First-principles data

When orthorhombic B5N2PSb2 [Imm2, #44] is calculated with BLYP, the density of states within about 0.2 eV of the Fermi level is 0.057 states/eV per atom.

When Mn2Au3Al3 [P63/mcm] is calculated with DFT-r2SCAN, the magnetisation is 0.68 T and the spin polarisation at Fermi level is -19 %.